DFT results

When Ba7CaNb4O24V4 (space group P1) is calculated with DFT-HSE06, the site magnetic moment (max.) is 1.49 μB, the μ_0M is 0.00 T and the E(lowest non-FM order) − E(FM) is -17 meV per magnetic atom.
We ran r²SCAN+rVV10 on Im-3m molybdenum(100) on a Fm-3m lithium hydride (100) substrate (remark: this method failed a lab check: work of separation) and found that its interfacial work of separation is 1.65 J/m2.
We ran DFT-r2SCAN on the zinc oxide (0001)–gallium interface and found that its interface energy per unit area is 0.28 J/m2.
When LiMgO4Rh (space group Imma) is calculated with DFT-r2SCAN, the electron occupation of the 4d subshell per rhodium atom is 6.7, the centroid of the occupied Rh 4d PDOS (E_VBM = 0) is -3.98 eV, the electron occupation of the 2p subshell per oxygen atom is 5.0 and the centroid of the occupied O 2p PDOS (E_VBM = 0) is -2.83 eV.
We ran DFT-r2SCAN on K6NaORb (space group P1) and found that its mean atoms-in-molecules (AIM) charge on Rb is -0.25 e, its mean atoms-in-molecules (AIM) charge on K is 0.54 e, its mean atoms-in-molecules (AIM) charge on Na is -1.41 e and its mean atoms-in-molecules (AIM) charge on O is -1.55 e.
We ran DFT-r2SCAN on Li2NbVS4 (space group P-6m2) and found that its electron band mass is 3.10 m_e.
When EuP2Sn2 (space group R-3m) is calculated with r²SCAN+rVV10, the electron occupation of the 3p subshell per phosphorus atom is 3.7 and the occupied P 3p band center relative to the Fermi level is -3.72 eV.
We ran r²SCAN+rVV10 with dielectric-dependent hybrid r²SCAN band edges on P-4m2 AlInAs2(112) [zincblende (110)] on P-4m2 AlInP2(112) [zincblende (110)], fit 2 (remark: not checked against measurements) and found that its valence band step from AlInP2 to AlInAs2 is 0.55 eV and its conduction band step from AlInP2 to AlInAs2 is -0.24 eV.
We ran DFT-r2SCAN on Au4In2Rb (space group I4/mcm) and found that its reflection dip wavelength λ_dip is 480 nm and its reflectance at the dip is 49 %.
When B4H16LiY (space group P-42m) is calculated with r²SCAN+rVV10 and r²SCAN, the electron Fröhlich parameter α_e is 4.11, the polaron binding energy for electrons is 226 meV, the electron-polaron mass m_pol is 7.9 m_e and the mean energy of the longitudinal polar phonons is 52 meV.
We ran DFT-HSE06 on Cl3CoTl (space group P6_3/mmc) (udud magnetic order) and found that its magnetic moment is 0.00 Bohr magnetons per atom.
We ran DFT-r2SCAN on CClLa2 (space group R-3m) and found that its ρλ along the worst axis is 75.7 ×10⁻¹⁶ Ω m².
When AgAl2AsTe2 (space group I-4m2) is calculated with DFT-PBEsol (remark: doubtful), the low-frequency dielectric constant is 11.5.
We ran DFT-r2SCAN on Br3ClCs2Hg (space group Immm) and found that its low-frequency dielectric constant is 10.1.
We ran r²SCAN+rVV10 on Pbcn calcium metaniobate (010) on a P3_221 silica(10-10) substrate and found that its shortest interatomic distance across the interface is 1.65 Å.
When B3MoV (space group Cmcm) is calculated with DFT-r2SCAN, the reflectivity for light of wavelength 450 nm is 46 %, the reflectivity for light of wavelength 550 nm is 55 %, the reflectivity for light of wavelength 633 nm is 61 % and the reflectivity for light of wavelength 650 nm is 62 %.